Task: estimate the DFT (r2SCAN) result for Mg6NPSb2 in Fm-3m, No. 225.
Answer: volume of the unit cell (40 atoms) 772.6 Å³

Q: What does DFT (r2SCAN) give for CdNb2Ti in P42/mmc, No. 131?
A: The volume of the unit cell (8 atoms) is 145.3 Å³.